Computed values

We ran r²SCAN+rVV10 on monoclinic RbNaAuAs (No. 11) and found that its cell volume V is 216.7 Å³ and its number of formula units Z is 2.
When vacancy-ordered double perovskite Cs2TeCl6 is calculated with PET-OMat-S (machine-learned potential), the cell volume V (Z = 4) is 1279 Å³ and the volume per atom is 35.52 Å³.
When Ba2HfZrO6 (Fm-3m) is calculated with PBE, the cell volume V is 600.6 Å³ and the number of formula units Z is 4.
When hexagonal Zr3CrAl3Si2 (No. 189) is calculated with PBEsol, the cell volume V is 149.2 Å³, the number of atoms in the cell is 9 and the volume per atom is 16.57 Å³.